Cu$_2$S$_2$Se$_2$SiZn (No. 5) by AMSET without the carriers' screening of phonons (r2SCAN's bands fitted to HSE06's, with spin-orbit coupling) → ratio of POP to total scattering rate for holes in the pristine crystal at T = 600 K 97 %, AMSET peak σS² along the most favorable axis divided by σS² along the least favorable axis at equal p-type doping and 600 K 1.4, doping-optimised p-type AMSET power factor along the most favourable axis at 600 K 24.3 μW/(cm K²), AMSET electrical conductivity at 600 K for a hole concentration of 10¹⁹ cm⁻³ 17 S/cm, μ$_h$ (p = 10¹⁹ cm⁻³, 600 K, AMSET) 10 cm2/V·s